Simulation summary

rhombohedral Sr₂TeI₂ in R3̄m was studied in HSE06+D3, where its computed band gap equals 3.49 eV.
MgAl2SnO6 in P-3m1 (at 1.5 GPa) was studied in r2SCANh, where its onset of strong absorption (10 per μm) equals 6.298 eV, its reflectance at 589 nm equals 7.715 %, its refractive index at 589 nm equals 1.768, its extinction coefficient at 589 nm equals 0.042, its refractive index at 193 nm equals 1.966 and its extinction coefficient at 193 nm equals 0.172.
orthorhombic cesium sodium aluminum antimonide CsNa₂AlSb₂ in Ibam was studied in r2SCAN+rVV10, where its band centre from the valence band top (filled shells, Sb 5p) equals -1.44 eV.
Within r2SCAN+D3(BJ), an isolated sheet of trigonal niobium selenide Nb₂Se₃ in P3m1 (thickness 1 layer) is found to have a cleavage energy of 0.50 J/m².
Within r2SCAN meta-GGA, orthorhombic AlGeF₅ in P2₁2₁2₁ is found to have a computed least direct gap of 5.84 eV.
The C-Zr pair (C_O–Zr_Al) in α-Al₂O₃ was studied in HSE06 hybrid DFT, where its transition level above valence band (0/-1) equals 4.54 eV and its transition level below conduction band (0/-1) equals 3.57 eV.
orthorhombic strontium lutetium gallium selenide Sr₂LuGaSe₅ in Cmc2₁ was studied in r2SCAN meta-GGA, where its formation energy equals -1.85 eV per atom.
AlMoB MAB phase was studied in r2SCAN meta-GGA, where its plasma frequency equals 3.06 eV, its rms Fermi velocity equals 4.33 ×10⁵ m/s, its resistivity times mean free path equals 24.8 ×10⁻¹⁶ Ω m², its lowest plasma frequency equals 1.76 eV, its highest plasma frequency equals 4.04 eV and its resistivity times mean free path along best axis equals 14.5 ×10⁻¹⁶ Ω m².
Within GFN1-xTB (tight binding), trigonal Ga₆P₄AsSb in P3m1 is found to have a bulk modulus of 64 GPa.
orthorhombic Ba₅Te₄I in Immm was studied in r2SCAN+rVV10, where its resistivity times mean free path along worst axis equals 63.9 ×10⁻¹⁶ Ω m².
TaNi15Sb4 in P4/mmm was studied in r2SCAN meta-GGA, where its states at the Fermi level per eV per atom of its element (Ta 5d) equals 0.41, its states at the Fermi level per eV per atom of its element (Ni 3d) equals 0.69, its states at the Fermi level per eV per atom of its element (Sb 5s) equals 0.023 and its states at the Fermi level per eV per atom of its element (Sb 5p) equals 0.50.
Within HSE06 hybrid DFT, KEuCr2O8 in C2/m is found to have a computed band gap of 3.32 eV.
The (110) facet of tetragonal Ta-Mo compound Ta₂Mo₃ in I4/mmm was studied in r2SCAN meta-GGA, where its work function equals 4.61 eV.
PtP2O6F2 in P-3 was studied in r2SCAN+rVV10, where its electron mass (in the ab plane) equals 9.9 m_e and its electron mass (along c) equals 15 m_e.
monoclinic yttrium silver tin selenide Y₂Ag₃SnSe₆ in C2/m was studied in r2SCAN meta-GGA, where its states at the Fermi level equals 0.19 per eV per atom.
Within HSE06 hybrid DFT, a missing P atom (v_P) in monoclinic TlLiHPO₃ in C2 is found to have a transition level above valence band (-2/-3) of 3.18 eV and a transition level below conduction band (-2/-3) of 1.96 eV.
Within r2SCAN+rVV10, RbHgSiTe3 in C2/m is found to have an energy above hull of 33 meV/atom, a cohesive energy of 2.77 eV/atom, a density of 5.49 g/cm³ and a formation energy with spin-orbit coupling of -0.449 eV/atom.
Within DFT (PBEsol), Mg3Zn2Se2Te3 in R3m (+2% biaxial strain in the (10-10) plane) (remark: without LO-TO splitting) is found to have a highest zone-center phonon of 307 cm⁻¹.
Within r2SCAN+SOC, the (0001) facet of hexagonal tin germanide SnGe in P6₃/mmc (H-passivated thin film, t = 14.1 Å) is found to have a density of states within about 0.2 eV of the Fermi level of 0.014 states/eV per atom.
tetragonal lithium rhenium oxide LiReO₄ in I4̄ was studied in DFT (PBEsol), where its elastic constant C33 equals 19.65 GPa, its elastic constant C44 equals 7.88 GPa, its Poisson's ratio (Hill average) equals 0.325, its longitudinal speed of sound in a polycrystal equals 2.751 km/s, its transverse speed of sound in a polycrystal equals 1.400 km/s and its elastic Debye temperature equals 159.1 K.
Within r2SCAN + spin-orbit coupling, electrons in the conduction band of tetragonal Al₂SbP in I4̄2d is found to have a highest power factor over relaxation time (300 K) of 8.5 ×10¹⁰ W/(m K² s), a highest power factor over relaxation time (600 K) of 24 ×10¹⁰ W/(m K² s) and a highest power factor over relaxation time (900 K) of 44 ×10¹⁰ W/(m K² s).
Within r2SCAN meta-GGA, orthorhombic Hf-Nb-Fe compound HfNb₂Fe in Cmcm is found to have a resistivity times mean free path along worst axis of 20.8 ×10⁻¹⁶ Ω m² and a spin polarisation of current of 10 %.
Within HSE06 hybrid DFT, ZrIrSb in F-43m is found to have a lowest optical phonon at the zone centre (negative if imaginary) of 176.1 cm⁻¹.
orthorhombic SbInO₃ in Pna2₁ was studied in r2SCAN+D3(BJ)-ATM, where its mean electronic relative permittivity equals 5.193 and its long-wavelength refractive index (mean over directions) equals 2.279.